{"compound": "BaO", "space_group": "P6₃/mmc, hexagonal", "lab value": "BaO (rock salt, Fm-3m): longitudinal speed of sound 4.523 km/s (298 K, adiabatic, Hill average of single-crystal constants, ultrasonic pulse), transverse speed of sound 2.473 km/s (280 K, adiabatic, Hill average of single-crystal constants, ultrasonic pulse), Debye temperature 291.6 K (298 K, from elastic constants, Hill average of single-crystal constants)", "method": "r2SCAN+rVV10", "B/G": 4.76, "longitudinal sound velocity [km/s]": 3.94, "transverse elastic wave velocity v_t [km/s]": 1.60, "average speed of sound [km/s]": 1.81, "Θ_D [K]": 185, "amorphous limit of the lattice thermal conductivity [W m-1 K-1]": 0.47}
{"compound": "Sc₂Pt₂Sn", "space_group": "C2/c, monoclinic", "method": "DFT-r2SCAN", "mean imaginary part of the interband dielectric function from 800 to 2500 nm": 37}
{"compound": "PbSe2", "space_group": "I4/mcm", "system": "at 1.5 GPa", "method": "DFT (LDA)", "wavenumber of the lowest-lying optical phonon at the Brillouin zone centre (negative if imaginary) [1/cm]": -50.64}
{"compound": "Ag₂In₄Ni₂BiSb₃", "space_group": "C2, monoclinic", "method": "DFT-HSE06", "density of states N(E) averaged over approximately E_F ± 0.4 eV [states/eV per atom]": 0.371}
{"compound": "MnCo₂Ga₄", "space_group": "P4/mmm, tetragonal", "method": "DFT-r2SCAN", "modulus of rigidity [GPa]": 66.7, "modulus of elasticity in tension [GPa]": 166, "transverse contraction ratio": 0.25, "ρ [g/cm^3]": 7.85, "bulk modulus −V(∂P/∂V) [GPa]": 110, "A^U": 1.3}
{"compound": "Bi₃Te₄", "space_group": "R3̄m, rhombohedral", "method": "r2SCAN+rVV10", "absorptive part of the interband relative permittivity at 3 eV": 12, "absorptive part of the interband relative permittivity at 5 eV": 2.2}
{"compound": "YBiIn₂O₆", "space_group": "P6̄m2, hexagonal", "system": "superlattice, 2/2 stacking", "method": "DFT-PBEsol", "effective mass of electrons [m0]": 0.47}
{"compound": "Rh₂NiGe", "space_group": "Fmmm, orthorhombic", "method": "r2SCAN + spin-orbit coupling", "orbital moment per Ni atom (M ∥ c) [Bohr magnetons]": 0.050}
{"compound": "Hg₃ZrS₂Cl₆", "space_group": "P2₁/c, monoclinic", "lab value": "Hg3ZrS2Cl6 (monoclinic): density 5.13 g/cm³ (X-ray density)", "method": "r2SCAN+rVV10", "ΔE_hull [meV/atom]": 0.0, "cohesive energy (E_coh) [eV/atom]": 3.11, "ρ [g/cm^3]": 5.18, "ΔH_f (incl. SOC) [eV/atom]": -1.260}
{"compound": "RhS2", "space_group": "Pa-3", "method": "DFT-r2SCAN", "plasma frequency ω_p [eV]": 2.06, "root mean square (RMS) electron velocity on the Fermi surface [×10⁵ m/s]": 2.19, "product of electrical resistivity ρ and carrier mean free path λ [×10⁻¹⁶ Ω m²]": 28.7}
{"compound": "O₆₆.₆₇Ti₃₃.₃₃ glass", "system": "indium dopant on a titanium site", "method": "DFT-HSE06", "remark": "this method missed its lab check; a learned potential made the glass", "std. dev. over sites, vertical level vs. VBM, 0 → -1 [eV]": 0.15}
{"compound": "Ga4Al3Ge14P7", "space_group": "Pmm2", "method": "DFT-r2SCAN", "bulk modulus B_0 [GPa]": 79}
{"compound": "NaSr2Au4", "space_group": "R-3m", "method": "DFT-r2SCAN", "remark": "with spin-orbit coupling", "energy above the convex hull of competing phases [meV/atom]": 42}
{"compound": "SrAuZn₂Sn", "space_group": "I4mm, tetragonal", "method": "DFT-HSE06", "density of states N(E) averaged over approximately E_F ± 0.2 eV [states/eV per atom]": 0.284}
{"compound": "Zn₈Se₃Te₅", "space_group": "Cm, monoclinic", "system": "bismuth dopant on a tellurium site (site 5 of 5), 20% Bi-doped", "method": "DFT-r2SCAN", "lattice parameter a [Å]": 28.95, "length of lattice vector b [Å]": 4.098, "c [Å]": 7.398, "doped-site bond distance d_avg, averaged over the 4 nearest neighbours [Å]": 2.706, "change in average atomic volume [%]": 0.635}
{"compound": "(001) MnSn₅Se₆ surface", "space_group": "C2/m, monoclinic", "system": "terminated by a half layer of Sn, with Se beneath", "method": "r2SCAN+rVV10", "mean in-plane tensile surface stress [N/m]": 0.3}
{"compound": "HgCd₄S₅", "space_group": "R3m, rhombohedral", "method": "Boltzmann equation in r2SCAN", "off-diagonal fraction κ_OD/κ_L at 300 K (BTE, r2SCAN) [%]": 4.72, "ratio of largest to smallest principal lattice thermal conductivity at 300 K from the phonon Boltzmann equation at the r²SCAN level": 2.32, "lattice thermal conductivity along the least conductive direction at 300 K (BTE, r2SCAN) [W m-1 K-1]": 1.40, "⟨Γ/ω⟩ (phonon BTE, r2SCAN, 300 K) [%]": 2.44, "directionally averaged lattice contribution to the thermal conductivity at 300 K (DFT, r2SCAN) [W m-1 K-1]": 2.62}
{"compound": "CoRuS₄", "space_group": "P2₁/c, monoclinic", "method": "DFT-r2SCAN", "minimum S–S interatomic distance [Å]": 2.10, "shortest Co–S bond length [Å]": 2.31, "shortest Ru–S bond length [Å]": 2.35}
{"compound": "Se", "space_group": "I4/mmm", "method": "rev-vdW-DF2", "density of states N(E) averaged over approximately E_F ± 0.4 eV [states/eV per atom]": 0.616, "largest normal-mode wavenumber at the simulation cell's Brillouin-zone center [1/cm]": 307.5}
{"compound": "K2BaNpF8", "space_group": "I-4m2", "method": "r2SCAN+U", "average Bader volume per K atom [Å3]": 18.7, "average Bader volume per Ba atom [Å3]": 24.2, "average Bader volume per Np atom [Å3]": 15.8, "average Bader volume per F atom [Å3]": 15.7}
{"compound": "Zr₂Nb₂In", "space_group": "P4/nmm, tetragonal", "method": "DFT-r2SCAN", "V/N [A^3/atom]": 20.8}
{"compound": "(210) GaNb₃O₉ surface", "space_group": "Pmc2₁, orthorhombic", "method": "DFT-r2SCAN", "VBM depth below vacuum [eV]": 7.40}
{"compound": "CuVF3", "space_group": "P3", "method": "r2SCAN+U", "formation enthalpy [eV/atom]": -2.49}
{"compound": "Co₃Al", "space_group": "I4/mmm, tetragonal", "method": "rev-vdW-DF2", "magnetization M [μB per atom]": 0.96}